* interface of GaAs with AlGaAs (Al content 25%) (substrate: GaAs0.25P0.75(001)): HSE06 + spin-orbit coupling conduction band offset of the second layer with respect to the first layer 0.0598 eV, valence band offset of the first layer with respect to the second layer 0.159 eV, computed Eg(first layer) 1.44 eV, computed Eg(second layer) 1.66 eV [experimental value: the interface of GaAs with Al0.25Ga0.75As: conduction band offset = 0.2 eV (in size, approximate composition), valence band offset = 0.1 eV (in size, approximate composition)]
* ZrNi5Sb (zirconium nickel antimonide) (space group P4/mmm, no. 123): r²SCAN 450 nm reflectance 60 %, 550 nm reflectance 66 %, 633 nm reflectance 69 %, 650 nm reflectance 68 %
* MnNi3S4 (manganese nickel sulfide) (space group P-43m, no. 215), -2.25% biaxial strain in the (110) plane: HSE V/N 16 A^3/atom
* CaNpO2(SeO3)2 (space group P-1), 237Np Mössbauer spectrum: r²SCAN Np isomer shift relative to NpAl2 -49 mm/s
* SrCO3 (101) (Pnma)/C (100) (Fd-3m) interface: r2SCAN+rVV10 with HSE06 band edges valence band offset of the film with respect to the substrate -2.49 eV, conduction band offset of the film with respect to the substrate -1.40 eV
* BN (110) (F-43m) grown on YNiBi (110) (F-43m): r2SCAN+rVV10 work of separation 1.39 J/m^2, shortest nearest-neighbour distance across the interface 2.03 Å, interface dipole potential 1.33 eV
* half-Heusler PtSnTh: r²SCAN powder d_eff 230 pm/V, d_max for E(2ω) ∥ E(ω) 314 pm/V, optical refractive index 4.68, Miller coefficient 0.025 pm/V
* α-FSY: r²SCAN E above hull 0.0 meV atom⁻¹, cohesive energy of the solid 6.00 eV/atom, ρ 4.78 g/cm3 [experimental value: density = 4.79 g/cm³ (tetragonal PbFCl type, X-ray density)]
* BaCuO6Se2(100) slab (space group Pmn21, no. 31), Cu termination above 2 O, from the bulk band edges: r²SCAN surface electron affinity 5.1 eV
* SrS3 (space group Aea2), As on S's site, site 4a at 0 0 0.46: r2SCAN+rVV10 with HSE06 band edges (remark: further charges may be stable) unpaired electron number in the q = 0 state 1, unpaired electron number in the q = -1 state 0.00
* Mg6VO8 (magnesium vanadium oxide) (space group Fm-3m, no. 225): r2SCAN+U rigidity modulus 94.9 GPa, E 235 GPa, Poisson ratio (ν) 0.24, ρ 3.64 g/cm3, hydrostatic bulk modulus 150 GPa, A^U 0.65
* BiGeO4Rb (space group P21/m, no. 11): HSE computed energy band gap 4.5 eV
* Mn3Ru (space group Cmcm): r²SCAN Ru-site Vzz -0.30 ×10²¹ V/m², ηQ(Ru) 0.41, Ru quadrupolar coupling constant CQ (absolute value) 3.35 MHz, Ru NQR frequency ν_NQR (highest line) 0.974 MHz
* Ta2VRh5 (space group Pbam): r²SCAN computed energy band gap 0.0 eV
* InSiTe3(10-11) slab (space group P-31m, no. 162), Te termination above In, from the bulk band edges: HSE surface ionization potential (IP) 5.6 eV
* Hf-Ni compound HfNi3 (space group R-3m, no. 166), mobile holes (h⁺): HSE06 + spin-orbit coupling Seebeck coefficient at 300 K and a carrier concentration of 1e+18 cm⁻³ -9 μV K⁻¹, Seebeck coefficient at 300 K and a carrier concentration of 1e+19 cm⁻³ -9 μV K⁻¹, Seebeck coefficient at 300 K and a carrier concentration of 1e+20 cm⁻³ -9 μV K⁻¹, Seebeck coefficient at 300 K and a carrier concentration of 1e+21 cm⁻³ -2 μV K⁻¹
* PSb3SiSnZn2 (space group P1, no. 1): r²SCAN conduction-band effective mass 0.15 m0
* hexagonal Laves phase Fe2Sc (space group P63/mmc, no. 194): r²SCAN formation energy from the elements -0.1 eV/atom
* BaLaNbO6Zn (space group P1, no. 1): HSE lowest zone-centre optic mode frequency (negative when imaginary) 99.21 cm^-1
* C12H8Cu2N4S3 (space group P2/c, no. 13): r2SCAN+rVV10 n(H 1s) per atom summed over filled states 0.6, VBM-referenced center of mass of the occupied H 1s partial DOS -7.30 eV, n(S 3p) per atom summed over filled states 4.1, VBM-referenced center of mass of the occupied S 3p partial DOS -4.32 eV
* Ta-Fe-Co-Ga compound TaFeCoGa (space group F-43m, no. 216): r2SCAN + spin-orbit coupling orbital contribution to the Fe magnetic moment with spins oriented along the c axis 0.040 μB, orbital contribution to the Co magnetic moment with spins oriented along the c axis 0.067 μB, Co orbital magnetic moment (spin quantization axis along a) 0.058 μB
* Ca2(PO4)Cl (space group Pbcm), at 300 K: r²SCAN phonon frequency at which cumulative κ_lat reaches 50% of the total 81 cm^-1, phonon frequency at which cumulative κ_lat reaches 90% of the total 222 cm^-1
* Ba-Pd-Zn compound Ba3Pd4Zn7 (space group C2/m, no. 12): r²SCAN shortest Pd–Zn distance 2.55 Å, nearest-neighbour spacing d(Zn–Zn) 2.58 Å, shortest Ba–Pd distance 3.14 Å, shortest Ba–Zn distance 3.23 Å
* Ge3S5Te (space group P31m, no. 157): r2SCAN+rVV10 directional harmonic mean hole mass ⟨1/mh*⟩⁻¹ 0.546 m0